First-principles data

Q: What does r2SCAN meta-GGA give for Al (space group P4132, #213)?
A: The unscreened Drude plasma energy is 7.33 eV, the ħω of the lowest plasmon is 15.85 eV, the LSPR quality factor −ε′/ε″ (λ = 633 nm) is 3.5, the solar absorptance of an opaque sample is 7 %, the visible transmittance T_vis at a film thickness of 10 nm is 9 % and the absorptive part ε2 of the interband dielectric function averaged from 800 to 2500 nm is 140.
Experiment gives Al (fcc, Fm-3m) a plasma energy of 14.75 eV (optical).

Task: estimate the r²SCAN+U result for MgTi11O20 (space group Cm, #8).
Answer: ratio of bulk to shear moduli (K/G) 2.63, longitudinal acoustic velocity 8.28 km s⁻¹, transverse acoustic velocity 4.16 km s⁻¹, average sound velocity 4.67 km s⁻¹, Debye characteristic temperature 611 K and lower limit of lattice thermal conductivity 1.8 W m-1 K-1

Q: What does HSE06 hybrid DFT give for the (010) surface of Tl4SSe (space group C2/m) (4.4 Å film) (remark: doubtful: it includes the strain energy of another functional's geometry)?
A: The E_surf is 0.18 J/m^2.

Q: What does r²SCAN+rVV10 give for C16H15CdClN2O2S (space group P-1, #2)?
A: The electron DOS effective mass is 7.4 m₀, the conduction band effective density of states Nc at 300 K is 5e+20 cm⁻³, the energy difference between the first and second conduction bands is 0.07 eV, the effective mass of holes is 6.7 m₀, the density-of-states mass md* for holes is 5.5 m₀ and the effective density of states for holes at T = 300 K is 3.2e+20 cm⁻³.